cubic AsB; GFN1-xTB (tight binding); unit cell volume: 104.5 Å³; number of formula units Z: 4; volume per atom: 13.06 Å³
La-Al-In compound La₃Al₂In₄ (C2/m, monoclinic); GGA-PBEsol; volume of the unit cell: 465.2 Å³; number of atoms in the cell: 18; volume per atom: 25.84 Å³
Cu4InSn2Sb (Pmm2); GGA-PBEsol; unit cell volume: 142.3 Å³; number of formula units Z: 1; volume per atom: 17.79 Å³
bismuth rhodium oxide Bi₃Rh₃O₁₁ (P-3m1, trigonal); r²SCAN; unit cell volume (Z = 4): 828.2 Å³